First-principles data

La2ZrS5 (Pnma) by r2SCAN → highest infrared-active longitudinal optical mode frequency 342 1/cm